Simulation summary

compound; symmetry; system; method; remark; result
Mo₂Ru₃Ni; P6̄m2, No. 187; [112̄0], [11̄00] shear strain component = +4.5%; SevenNet-l3i5 (machine-learned potential); -; lowest zone-centre optic mode frequency (negative when imaginary) 33.81 cm^-1
AgZn₂InS₄; I4̄2m, No. 121; Ag vacancy defect (VAg); DD-RSH-CAM; further charges may be stable; "charge-state transition level (+1/-1) referenced to the VBM 0.13 eV; charge-state transition level (+1/-1) under the CBM 2.62 eV"
InTe-I; -; +2.4% [001] uniaxial strain, lateral dimensions fixed; r2SCAN; -; "nearest-neighbor distance averaged over all atoms 3.048 angstrom; minimum first-shell coordination distance d_min of Te 2.843 angstrom; distance from tellurium to the furthest atom in its first coordination sphere 2.843 angstrom"
ScB₂(101̄1)/Bi₄Te₃(101̄1) interface; -; -; r2SCAN+rVV10; this method failed a lab check: work of separation; interfacial work of separation 1.59 J/m2
Ca4YSe5; I4/mmm; -; r2SCAN+rVV10; -; "free-carrier plasma energy without interband screening 2.56 eV; lowest unscreened intraband plasma energy over electric-field directions 0.84 eV; position of the lowest plasmon resonance 1.27 eV; interband threshold energy Eib 3.49 eV; transparency window width above the plasmon energy 2.22 eV; αs (opaque sample) 73 %"
TaNbCSn; P-3m1; -; r2SCAN; -; heat of formation -0.5 eV atom⁻¹
TiMoAs₄; Cm, No. 8; -; r2SCAN; -; bulk modulus K 128 GPa
MgZr₃Pt₂AgAl₂; Amm2, No. 38; -; PBEsol; -; bulk modulus K 139 GPa
Ti₃AuIn₂; P4/mmm, No. 123; -; SOGGA; -; "density of states N(E) averaged over approximately EF ± 0.2 eV 0.926 states/eV per atom; Hill shear modulus 63.32 GPa; isotropic Young's modulus in the Voigt–Reuss–Hill (VRH) scheme 162.4 GPa; C11 190.0 GPa; C12 80.03 GPa; C13 100.9 GPa"
BaMg2Sb2; P-3m1; at 600 K; r2SCAN+rVV10; -; "lattice thermal conductivity 3.3 W m-1 K-1; phonon thermal conductivity of the isotopically pure crystal 3.4 W m-1 K-1; κL at 100 nm grain size 2.5 W m-1 K-1; thermal diffusivity due to phonons 2.6 mm²/s; CV/V 1.27 MJ/(m³ K); heat-capacity-weighted anharmonic linewidth (% of frequency) 2.0"
Li3Pd4Ga2; P-3m1; -; r2SCAN; -; density of states at the Fermi energy 0.25 per eV per atom
Na₃CuTe₂; Pnma, No. 62; (0 1 2) face; r2SCAN+rVV10; -; surface formation energy 0.4 J/m2
α-PtO₂; P3̄m1, No. 164; T = 600 K; r2SCAN+rVV10; -; "size of cubic forces relative to harmonic forces in per cent for classical thermal motion 15; percentage share of four-phonon interactions in the scattering of heat-conducting phonons 10; percentage contribution of tunneling to thermal conductivity 0.00"
Li₂BaTiO₄; I4̄2m, No. 121; -; sX-LDA; -; calculated band gap 5.9 eV
La₂Au₂Ge₃; Cmcm, No. 63; -; r2SCAN; -; "reflectivity (450 nm) 51 %; reflectivity (550 nm) 51 %; reflectivity (633 nm) 54 %; reflectivity (650 nm) 55 %"
rhombohedral LaAlO₃(011̄2)/SnO(001) interface; -; -; r2SCAN+rVV10; -; smallest cross-interface atomic separation 2.25 angstrom